Computed values

Cs2MgH4 (I4/mmm), at 300 K; DFT-r2SCAN; median speed (heat carriers along the best direction) 1.5 km/s; median lifetime (heat carriers along the best direction) 26 ps
orthorhombic YScS₃ (Pnma), temp. 300 K; DFT-r2SCAN; median speed (heat carriers along the best direction) 2.1 km/s; median lifetime (heat carriers along the best direction) 2.7 ps
monoclinic CuNiP₂O₇ (C2), temp. 300 K; r²SCAN+U; median speed (heat carriers) 2.3 km/s
monoclinic ScPSe₄ (C2/m), temp. 600 K; r²SCAN+rVV10; median speed (heat carriers along the worst direction) 1.1 km/s; median lifetime (heat carriers along the worst direction) 8.9 ps
orthorhombic SrYAgTe₃ (Pnma), temp. 300 K; r²SCAN+rVV10; median speed (heat carriers along the best direction) 1.2 km/s; median lifetime (heat carriers along the best direction) 9.7 ps
Bi2W2O9 (Pbcn), at 300 K; DFT-r2SCAN; median speed (heat carriers along the best direction) 1.6 km/s; median lifetime (heat carriers along the best direction) 2.2 ps
NZP-type RbZr₂(PO₄)₃, temp. 300 K; DFT-r2SCAN; median speed (heat carriers) 2.5 km/s
triclinic ScPSe₂S₂ (P1̄), temp. 300 K; r²SCAN+rVV10; median speed (heat carriers along the worst direction) 1.1 km/s; median lifetime (heat carriers along the worst direction) 19 ps
Rb2KNi2F7 (I4/mmm), at 300 K; r²SCAN+U; median speed (heat carriers along the best direction) 1.9 km/s; median lifetime (heat carriers along the best direction) 4.6 ps
emplectite BiCuS₂, temp. 300 K; r²SCAN+rVV10; median speed (heat carriers along the worst direction) 1.2 km/s; median lifetime (heat carriers along the worst direction) 47 ps
orthorhombic BaBiO₂Cl (Cmcm), temp. 600 K; DFT-r2SCAN; median speed (heat carriers along the best direction) 1.7 km/s; median lifetime (heat carriers along the best direction) 5.3 ps
NiMnFeS3 (P21/m), at 300 K; r²SCAN+rVV10; median speed (heat carriers along the worst direction) 1.5 km/s; median lifetime (heat carriers along the worst direction) 39 ps
rhombohedral NaSmTe₂ (R3̄m), temp. 300 K; r²SCAN+rVV10; median speed (heat carriers along the best direction) 1.1 km/s; median lifetime (heat carriers along the best direction) 12 ps
monoclinic MnNb₂S₆ (C2/m), temp. 300 K; r²SCAN+rVV10; median speed (heat carriers along the worst direction) 1.6 km/s; median lifetime (heat carriers along the worst direction) 68 ps
monoclinic PdGeSeS₂ (C2/m), temp. 300 K; r²SCAN+rVV10; median speed (heat carriers along the worst direction) 0.96 km/s; median lifetime (heat carriers along the worst direction) 35 ps
α-GeSe (Pnma), temp. 600 K; r²SCAN+rVV10; median speed (heat carriers along the best direction) 1.6 km/s; median lifetime (heat carriers along the best direction) 5.6 ps